ScBi3Se6 (No. 11)
functional: HSE
HSE06 maximum zone-center phonon frequency without the non-analytical term correction: 220 cm^-1
band strength A of the most intense infrared absorption with the HSE06 hybrid functional: 844 km/mol per formula unit
summed intensity of all IR-active modes per unit volume with the HSE06 hybrid functional: 15.67 km/mol per Å³
HSE06-calculated ratio of the strongest infrared line's strength to the summed strength of all lines: 19 %